HSEsol+SOC predicts that ScPtAgAl (F4̄3m) has a N(E) within ~0.2 eV of EF of 0.363 states/eV per atom and a mean Fermi velocity ⟨vF⟩ of 6.817 10⁵ m/s.

WC gives Mg₂Cu (P3̄m1) (at the lattice parameters of Al₂Cu) a N(E) within ~0.2 eV of EF of 0.322 states/eV per atom.